Computed values

V3Pt/AlN(10-10) by r2SCAN meta-GGA -> specific interfacial energy 1.82 J m⁻²
Nb5Si3/ZnO(0001) by r2SCAN meta-GGA -> specific interfacial energy -0.09 J m⁻²
CoAl/Si(001) by r2SCAN meta-GGA -> specific interfacial energy 1.01 J m⁻²
V3B2/6H-SiC(000-1) by r2SCAN meta-GGA -> specific interfacial energy 2.69 J m⁻²
LaZn5 on Ge(001) by r2SCAN meta-GGA -> specific interfacial energy 0.40 J m⁻²
Al/β-Ga2O3(010) by r2SCAN meta-GGA -> specific interfacial energy -2.82 J m⁻²
HfN on diamond(001) by r2SCAN meta-GGA -> specific interfacial energy 3.76 J m⁻²
YGa on GaAs(110) by r2SCAN meta-GGA -> specific interfacial energy -0.56 J m⁻²
NbIr3/O-terminated diamond(001) by r2SCAN meta-GGA -> specific interfacial energy -0.39 J m⁻²
NbPtSi on InAlP2(001) by r2SCAN meta-GGA -> specific interfacial energy 1.17 J m⁻²
Sb/AlAs(110) by r2SCAN meta-GGA -> specific interfacial energy 0.66 J m⁻²
ZrIr3/ZnO(000-1) by r2SCAN meta-GGA -> specific interfacial energy -0.01 J m⁻²
TiAl3/GaN(10-10) by r2SCAN meta-GGA -> specific interfacial energy 0.40 J m⁻²
Pt3Ga on GaN(000-1) by r2SCAN meta-GGA -> specific interfacial energy 0.79 J m⁻²
Ga on Ga2AsSb(001) by r2SCAN meta-GGA -> specific interfacial energy 0.53 J m⁻²
VGe2/6H-SiC(0001) by r2SCAN meta-GGA -> specific interfacial energy 2.06 J m⁻²
RhSi/CdSe(0001) by r2SCAN meta-GGA -> specific interfacial energy 1.30 J m⁻²
Hf3Si2 on Si(111) by r2SCAN meta-GGA -> specific interfacial energy 1.03 J m⁻²
RhGa/ZnO(0001) by r2SCAN meta-GGA -> specific interfacial energy 1.50 J m⁻²
Cu/H-terminated diamond(111) by r2SCAN meta-GGA -> specific interfacial energy 0.48 J m⁻²
Ti3Cu4 on diamond(110) by r2SCAN meta-GGA -> specific interfacial energy 2.37 J m⁻²
AgZn on AlN(0001) by r2SCAN meta-GGA -> specific interfacial energy 1.55 J m⁻²
RhBi/diamond(110) by r2SCAN meta-GGA -> specific interfacial energy 3.93 J m⁻²
Hf3Rh5 on AlN(0001) by r2SCAN meta-GGA -> specific interfacial energy 2.25 J m⁻²